Calculated properties

| crystal | space group | theory | result |
|---|---|---|---|
| barium nickel phosphide (BaNi$_2$P$_2$) | #139 | PBEsol+DMFT at 600 K with a fixed double counting | magnetic ions' share of the states at the poorer edge of the gap by DMFT, taken as 0 if there is no gap or a wide band sets it 0.00 %; electronic heat capacity coefficient by DMFT 9.0 mJ/(mol K²) |
| intermetallic HfIrSn | #216 | r²SCAN | lowest optical phonon at the zone centre (negative if imaginary) 138.1 cm⁻¹; mean linear thermal expansion coefficient at 300 K 6.936 10⁻⁶/K; mean Grüneisen parameter at 300 K 1.704; heat capacity at constant pressure at 300 K 75.54 J/(mol K); entropy at 298.15 K 121.20 J/(mol K) |
| Fe3Co | C2/m | r²SCAN | energy above hull 29 meV/atom; cohesive energy 4.78 eV/atom; states at Fermi level 0.34 per eV per atom; unenhanced Sommerfeld coefficient 3.24 mJ/(mol K²); density 8.20 g/cm³ |
| intermetallic TaRh$_3$ | #166 | r²SCAN | energy above hull 16 meV/atom; cohesive energy 6.70 eV/atom; states at Fermi level 0.50 per eV per atom; unenhanced Sommerfeld coefficient 4.68 mJ/(mol K²); density 14.09 g/cm³; formation energy with spin-orbit coupling -0.633 eV/atom |